{"compound": "Ba2NiPdH6", "space_group": "Fm-3m", "method": "r2SCAN", "total magnetic moment per formula unit [μB]": 0.00}
{"compound": "ZrV3Ru4", "space_group": "P4/mmm", "method": "HSE06", "remark": "another spin order may be lower", "net magnetic moment [μB/formula unit]": 3.02}
{"compound": "Ba3LaCuAs4", "space_group": "#8", "method": "r2SCAN", "net magnetic moment [μB/formula unit]": 0.00}
{"compound": "Re3HSe4", "space_group": "#12", "method": "r²SCAN+rVV10", "total spin moment [μB/formula unit]": 0.00}
{"compound": "MgGa2SiN4", "space_group": "#31", "method": "optB86b-vdW", "total spin moment [μB per formula unit]": 0.00}
{"compound": "Li3Cu(C6H4O3N)4·4H2O", "space_group": "P1", "method": "r²SCAN+D4", "total spin moment per formula unit [μB]": 0.00}
{"compound": "Ni5Al", "space_group": "#123", "method": "LDA", "remark": "another spin order may be lower", "total magnetic moment [μB/formula unit]": 1.21}
{"compound": "NaTlS2", "space_group": "#166", "method": "r2SCAN", "magnetic moment [μB/formula unit]": 0.00}
{"compound": "Na2CoO2", "space_group": "#15", "method": "PBE+U", "remark": "another spin order may be lower", "total magnetic moment [μB/formula unit]": 1.0}
{"compound": "SbNS2F6", "space_group": "#12", "method": "r²SCAN+rVV10", "magnetic moment [μB per formula unit]": 0.00}
{"compound": "LuYO3", "space_group": "#194", "method": "r2SCAN", "total spin moment [μB per formula unit]": 0.00}
{"compound": "Sb7O6F3", "space_group": "#160", "method": "r²SCAN+rVV10", "total magnetic moment [μB/formula unit]": 0.00}
{"compound": "VRhMn2Se8", "space_group": "#2", "method": "r²SCAN+rVV10", "remark": "another spin order may be lower", "total magnetic moment [μB/formula unit]": 6.41}
{"compound": "Co5Ni3Pd2", "space_group": "Amm2", "method": "HSE06", "remark": "another spin order may be lower", "magnetic moment [μB per formula unit]": 13.15}
{"compound": "Cu2HgSiTe2S2", "space_group": "#5", "method": "HSE06", "magnetic moment [μB per formula unit]": 0.00}
{"compound": "C15 ScAl2", "method": "PBEsol", "total spin moment [μB per formula unit]": 0.00}
{"compound": "Y3UBi4", "space_group": "#221", "method": "LDA", "remark": "another spin order may be lower", "total magnetic moment [μB per formula unit]": 2.76}
{"compound": "PrIrPt", "space_group": "#74", "method": "r²SCAN+SOC", "remark": "another spin order may be lower", "total spin moment [μB/formula unit]": 2.21}
{"compound": "ScGa(BO3)2", "space_group": "R-3", "method": "HSE06", "total magnetic moment per formula unit [μB]": 0.00}
{"compound": "YbZn", "space_group": "Cmcm", "method": "r2SCAN", "net moment [μB/formula unit]": 0.00}
{"compound": "CaPt2B", "space_group": "P6222", "method": "PBE", "total spin moment [μB per formula unit]": 0.00}
{"compound": "MnAlO3", "space_group": "#2", "method": "PBEsol", "total spin moment [μB per formula unit]": 0.00}
{"compound": "NbO(AsO4)", "space_group": "#85", "method": "r2SCAN", "total magnetic moment [μB/formula unit]": 0.00}
{"compound": "Ti2AlC", "space_group": "#166", "method": "r2SCAN", "magnetic moment per formula unit [μB]": 0.00}
{"compound": "Ba2CuO2I", "space_group": "#11", "method": "r²SCAN+rVV10", "total magnetic moment [μB per formula unit]": 0.00}
{"compound": "Mg2Al3MoS8", "space_group": "#166", "method": "r2SCAN", "magnetic moment [μB per formula unit]": 0.00}
{"compound": "Ca2PdSn", "space_group": "#225", "method": "PBE", "total magnetic moment [μB per formula unit]": 0.00}
{"compound": "Rh5Ge2Bi", "space_group": "Pbam", "method": "r²SCAN+rVV10", "net magnetic moment per formula unit [μB]": 0.00}
{"compound": "Ba2InSbO6", "space_group": "#225", "method": "r2SCAN", "total magnetic moment per formula unit [μB]": 0.00}
{"compound": "K2Be2GeSe", "space_group": "#44", "method": "r²SCAN+rVV10", "total magnetic moment [μB/formula unit]": 0.00}
{"compound": "RbNaFeBr4", "space_group": "#4", "method": "r²SCAN+U+rVV10", "magnetic moment per formula unit [μB]": 0.00}
{"compound": "MgSiS4", "space_group": "C2/m", "method": "r2SCAN", "magnetic moment per formula unit [μB]": 0.00}